Calculated properties

Within r²SCAN, the (101̄1) face of Zr₂Ru₃Sb₂ (R3m) (Sb-terminated, with Ru, Zr, Ru, Sb and Ru beneath) is found to have a work function of 4.25 eV. The V_N defect in Ba₂MgC₆O₆N₆ (R3̄) was studied in HSE (remark: further charges may be stable), where its transition level above valence band (+1/0) equals 3.12 eV, its transition level below conduction band (+1/0) equals 2.58 eV, its transition level above valence band (0/-1) equals 4.08 eV and its transition level below conduction band (0/-1) equals 1.61 eV. V4OF11 (P1) was studied in r2SCAN+U, where its volume equals 12.4 Å³/atom. Within HSE, InGeSe3 (P-31m) is found to have an electronic permittivity of 7.81, a refractive index of 2.79, a birefringence of 0.586, a reflectance below the gap of 0.224 and an electronic polarisability of 21.2 Å³ per formula unit. K₂TiTeO₆ (R3) was studied in r²SCAN, where its electrons per atom (filled shells, K 3p) equals 6.0, its band centre from the valence band top (filled shells, K 3p) equals -11.05 eV, its electrons per atom (filled shells, Ti 3d) equals 1.9, its band centre from the valence band top (filled shells, Ti 3d) equals -2.36 eV, its electrons per atom (filled shells, Te 5s) equals 0.7 and its band centre from the valence band top (filled shells, Te 5s) equals -8.43 eV. ordered CdSe₀.₅Te₀.₅ (P4/nmm) was studied in rev-vdW-DF2, where its density of states within about 0.2 eV of the Fermi level equals 0.355 states/eV per atom. Within r²SCAN, the (210) surface of BiRhS (P213) (ending in Rh over Bi2S2) is found to have a work function of 4.66 eV. Within GGA-PBEsol, ordered PbS₀.₅Se₀.₅ (C2/m) (remark: without LO-TO splitting) is found to have a highest zone-center phonon frequency of 203 cm-1. Within r²SCAN, the (100) surface of ErCu4Au (F-43m) (ending in half a plane of Au over 2 Cu) is found to have a surface energy of 1.59 J/m2. Within r²SCAN, CaMg5Ag6 (Immm) is found to have a resistivity times mean free path along worst axis of 15.3 ×10⁻¹⁶ Ω m². Within GGA-PBEsol, K2TlAsF6 (R3) is found to have a hole mass (harmonic mean over directions) of 1.192 m_e. RuIrO₄ (Cmmm) was studied in r²SCAN, where its nearest neighbours (Ru–O) equals 1.95 Å and its nearest neighbours (Ir–O) equals 1.96 Å. ordered Ba₀.₅Ca₀.₅Ag₂Ge₂ (P4/nmm) (2 + 2 superlattice) was studied in PET-MAD-S 1.6 (machine-learned potential), where its volume equals 21.7 Å³/atom. Within r2SCAN+rVV10, Tb₆OsI₁₀ (P1̄) is found to have a rms displacement along one axis at 298 K (Tb) of 0.110 Å, a rms displacement along one axis at 298 K (Os) of 0.092 Å and a rms displacement along one axis at 298 K (I) of 0.139 Å. ordered Mg₀.₆Zn₀.₄Se₀.₄Te₀.₆ (Imm2) was studied in SevenNet-0 (machine-learned potential), where its volume equals 29.6 Å³/atom. InAl₂P₃ (I4̄m2) (at 2 GPa) was studied in GGA-PBEsol, where its lowest optical phonon at the zone centre (negative if imaginary) equals 81.71 cm⁻¹, its mean lattice thermal conductivity at 300 K equals 28.26 W/(m K), its lattice thermal conductivity across the c axis at 300 K equals 33.01 W/(m K) and its mean lattice thermal conductivity at 300 K with a single isotope of each element equals 28.32 W/(m K). Within r2SCAN+rVV10, ordered Mg₀.₂₅Hg₀.₇₅S (P4̄3m) is found to have a vibrational free energy (50 K) of 30 meV/atom, a vibrational free energy (100 K) of 22 meV/atom, a vibrational free energy (200 K) of -4 meV/atom, a vibrational free energy (298 K) of -40 meV/atom, a vibrational free energy (600 K) of -193 meV/atom and a vibrational free energy (1000 K) of -456 meV/atom. RaLaMgRuO₆ (I4̄) was studied in r²SCAN, where its field gradient Vzz (Mg) equals 0.20 ×10²¹ V/m², its field gradient's asymmetry (Mg) equals 0.30, its quadrupole coupling size (Mg) equals 0.962 MHz, its highest NQR line (Mg) equals 0.284 MHz, its field gradient Vzz (Ru) equals -0.77 ×10²¹ V/m² and its field gradient's asymmetry (Ru) equals 0.12. TaNb₂S₃Se₃ (P3m1) was studied in vdW-DF3-opt1, where its calculated band gap equals 0.00 eV. Within r²SCAN, Ba₂CrN₃ (P1̄) is found to have a mean electron effective mass of 1.00 m_e. Within r²SCAN, GeTa₂O₆ (Cc) is found to have a strongest infrared line of 500 cm-1, a strongest infrared line's intensity of 2155 km/mol, a total infrared intensity of 14981 km/mol and a highest polar longitudinal frequency of 944 cm-1. The (10-11) surface of Pt6Ga8Si (R-3) (11.7 Å film) was studied in HSE (remark: doubtful: it includes the strain energy of another functional's geometry), where its surface energy equals 1.33 J/m2. La4SnPb3O4 (I4mm) was studied in r²SCAN, where its lowest optical phonon at the zone centre (negative if imaginary) equals 35.27 cm⁻¹. The V_Al⁰ defect in Pd₅Au₂Al (I4/mmm) (32-atom cell, from the pure elements) was studied in r²SCAN, where its formation energy equals 4.07 eV. Fe2Al13 (P-1) was studied in r²SCAN, where its bulk modulus equals 100 GPa. The (101) face of BaMn₂Sn₂ (I4/mmm) (Sn-terminated, with Mn beneath) was studied in r²SCAN, where its tensile surface stress averaged over directions equals 0.2 N/m. Within r2SCAN+U, the (100) surface of AgVP2O7 (P21/c) (ending in O over O and P) is found to have a moment within spheres of topmost atoms (V) of 1.55 μB. Within r²SCAN, Co₂Ni₄Ga₂C (P4/mmm) is found to have an electrons per atom (filled shells, Co 3d) of 7.8, a band centre from the Fermi level (filled shells, Co 3d) of -2.11 eV, an electrons per atom (filled shells, Ni 3d) of 8.8, a band centre from the Fermi level (filled shells, Ni 3d) of -2.03 eV, an electrons per atom (filled shells, Ga 4s) of 1.3 and a band centre from the Fermi level (filled shells, Ga 4s) of -7.59 eV. Ni3Cu (P4/mmm) was studied in r²SCAN (remark: metallic, and in good metals electrons carry most of the heat), where its electronic thermal conductivity by Wiedemann Franz at 300 K (PBEsol) equals 90 W/(m K), its bulk over shear modulus equals 2.24, its longitudinal sound speed equals 5.93 km/s, its transverse sound speed equals 3.14 km/s, its mean sound speed equals 3.51 km/s, its Debye temperature equals 474 K and its minimum lattice thermal conductivity equals 1.4 W/(m K). TiNb₄C₄ (I4/m) was studied in r²SCAN, where its density of states within about 0.4 eV of the Fermi level equals 0.405 states/eV per atom. NiPtSi₂ (P2₁/m) was studied in r²SCAN, where its resistivity times mean free path along worst axis equals 16.9 ×10⁻¹⁶ Ω m². Ta₂MnRu (P4/mmm) was studied in r²SCAN, where its plasma frequency equals 5.02 eV, its rms Fermi velocity equals 4.57 ×10⁵ m/s, its resistivity times mean free path equals 10.1 ×10⁻¹⁶ Ω m², its lowest plasma frequency equals 4.95 eV, its highest plasma frequency equals 5.14 eV and its resistivity times mean free path along best axis equals 9.52 ×10⁻¹⁶ Ω m².